First-principles data

Crystal  Symmetry  System  Functional  Remark  Result
B4 Ti3  Immm  for T = 600 K  DFT-r2SCAN  metallic, and in good metals electrons carry most of the heat; by r2SCAN, their part is 56 W/(m K) at 300 K; the lattice part leaves out scattering by electrons, so may be too high  κ_L,a 44 W/(m·K); κ_lat (b axis) 39 W/(m·K); lattice part of the thermal conductivity along c 30 W/(m·K)
YAuIn  P-62m  -  DFT-r2SCAN  -  ρλ product along the least favorable axis 76.5 ×10⁻¹⁶ Ω m²
Cu3 Te4 Ti1  P-43m  -  r2SCAN+rVV10  -  average QTAIM charge of Cu 0.12 e; average QTAIM charge of Ti 1.46 e; average QTAIM charge of Te -0.46 e
wurtz-stannite Ag2CdSiS4  -  silver on the cadmium site (Ag_Cd)  DFT-HSE06  further charges may be stable  ε(0/−) − E_v 0.18 eV; E_c − ε(0/−) 2.03 eV